Simulation summary

- Y8InSn5 (I-4, #82): r2SCAN calculated SOC-corrected band gap 0.00 eV
- NaHg2Br (Cmcm, #63): HSE06 calculated SOC-corrected band gap 0.00 eV
- GeSe1.5S0.5 (I-42d), random alloy: HSE06 calculated SOC-corrected band gap 2.51 eV, calculated direct band gap 2.88 eV, calculated bandgap bowing coefficient b 0.66 eV
- MgNi2Sn4 (R-3m, #166): r2SCAN calculated SOC-corrected band gap 0.00 eV
- Ag6TeSe2 (C2/c): HSE06 calculated SOC-corrected band gap 0.00 eV
- Pt3Te2 (C2/c, #15): HSE06 calculated SOC-corrected band gap 0.00 eV
- SrReON2 (P1, #1): r2SCAN calculated SOC-corrected band gap 0.00 eV
- CaSn3 (P4mm): r2SCAN calculated SOC-corrected band gap 0.00 eV
- LaAu2Zn4 (P42/mnm): r2SCAN calculated SOC-corrected band gap 0.00 eV
- TaPt2Se3 (P21/m, #11): r2SCAN+rVV10 calculated SOC-corrected band gap 0.00 eV
- CsTl2NpBr8 (P2/m): r2SCAN+U calculated SOC-corrected band gap 0.00 eV
- KPu2S3 (P63/mmc): r2SCAN+rVV10 calculated SOC-corrected band gap 0.00 eV